DFT results

Mo₂O₃ (molybdenum oxide) (R3̄c, No. 167) / r2SCAN / bulk modulus B_0: 294 GPa
Sb₂Te₂Se/BiI₃ van der Waals heterostructure / HSE06 with r2SCAN's spin-orbit shift / theoretical energy gap of the bottom layer: 2.164 eV / theoretical energy gap of the top layer: 0.762 eV